First-principles data

[r²SCAN] K2YNb5O15 (P4/mbm): hole effective mass m_h* in the (001) plane = 9.8 m_e, c-axis hole mass m_h,c = 2.1 m_e